r2SCAN+U+rVV10 predicts that B2MnO6Sn2 [C2/m] has an average spin moment per Mn atom including induced moments of 5 Bohr magnetons.
r2SCAN+U gives ordered ZnW0.5Mo0.5O3 [P21/c] an average spin moment per W atom including induced moments of 1 Bohr magnetons and an average spin moment per Mo atom including induced moments of 3 Bohr magnetons.